Calculated properties

When hcp Sr (space group P63/mmc) is calculated with r²SCAN (remark: doubtful), the phonon-limited resistivity along the c axis at 300 K is 10.46 μΩ-cm. Experiment gives Sr (fcc, Fm-3m) a resistivity of 13.4 μΩ cm (293 K).